- KSb(PO4)2 (R-3): r2SCAN+rVV10 magnetic moment per formula unit 0.00 μB
- thorium selenide Th2Se5 (P42/nmc): rev-vdW-DF2 magnetic moment per formula unit 0.00 μB
- Co-Pd-Ni compound CoPd2Ni (Cmmm): GGA-PBEsol (remark: another spin order may be lower) magnetic moment per formula unit 3.38 μB
- niobium molybdenum oxide Nb2MoO6 (C2): r2SCAN+rVV10 (remark: the magnetic order is undecided) magnetic moment per formula unit 1.33 μB